Computed values

- tetragonal Na2Ag2Br3I (P4/mmm): SG4 mean electronic relative permittivity 4.830, long-wavelength refractive index (mean over directions) 2.198
- monoclinic Mg2Si2PSb3 (C2): HLE16 (remark: doubtful) mean electronic relative permittivity 9.618, long-wavelength refractive index (mean over directions) 3.101
- cubic BaGa2O4 (barium gallate) (Fd-3m): DFT-PBEsol mean electronic relative permittivity 4.595, long-wavelength refractive index (mean over directions) 2.144, birefringence (extraordinary less ordinary index) 0.000
- Sr2GaBiO6 (C2/m): DFT-r2SCAN (remark: doubtful) mean electronic relative permittivity 5.101, long-wavelength refractive index (mean over directions) 2.259
- chalcopyrite magnesium silicon arsenide, +5.4% shear strain between [001] and [100]: DFT-PBEsol (remark: doubtful) mean electronic relative permittivity 10.40, long-wavelength refractive index (mean over directions) 3.225
- CaAlNO (Pmc21): AM05 mean electronic relative permittivity 4.246, long-wavelength refractive index (mean over directions) 2.061
- rhombohedral Sr2PdSe (R-3m): DFT-PBEsol (remark: doubtful) mean electronic relative permittivity 11.66, mean lattice thermal conductivity at 300 K 2.914 W/(m K), lattice thermal conductivity across the c axis at 300 K 2.664 W/(m K), lattice thermal conductivity along the c axis at 300 K 3.414 W/(m K), mean lattice thermal conductivity at 300 K with a single isotope of each element 2.960 W/(m K), long-wavelength refractive index (mean over directions) 3.414
- rhombohedral LiIrSe2 (R-3m): DFT-r2SCAN (remark: doubtful) mean electronic relative permittivity 11.24, long-wavelength refractive index (mean over directions) 3.353
- tetragonal Hg2SiSe4 (I-4): DFT-r2SCAN (remark: doubtful) mean electronic relative permittivity 8.408, long-wavelength refractive index (mean over directions) 2.900
- ZrGeO4 (Cmmm): DFT-PBEsol mean electronic relative permittivity 4.962, long-wavelength refractive index (mean over directions) 2.228
- tetragonal LiBa4AgC2O10 (I-42m): r2SCAN+D3(BJ) mean electronic relative permittivity 3.645, long-wavelength refractive index (mean over directions) 1.909, birefringence (extraordinary less ordinary index) -0.099
- tetragonal HgBe4S5 (I-4m2): GAM mean electronic relative permittivity 5.656, long-wavelength refractive index (mean over directions) 2.378, birefringence (extraordinary less ordinary index) 0.062
- tetragonal Cs2PoBrCl5 (I4mm): DFT-r2SCAN mean electronic relative permittivity 3.107, long-wavelength refractive index (mean over directions) 1.763, birefringence (extraordinary less ordinary index) 0.037
- LiTa2NbO8 (C2): DFT-PBEsol (remark: doubtful: the cell isn't fully relaxed) mean electronic relative permittivity 5.335, long-wavelength refractive index (mean over directions) 2.310
- tetragonal Cd3Mg2SeTe4 (I-4m2), at 2 GPa: DFT-PBEsol (remark: doubtful) mean electronic relative permittivity 7.282, long-wavelength refractive index (mean over directions) 2.699
- Mg7S2Se3Te2 (R3m): DFT-PBEsol (remark: doubtful) mean electronic relative permittivity 4.945, long-wavelength refractive index (mean over directions) 2.224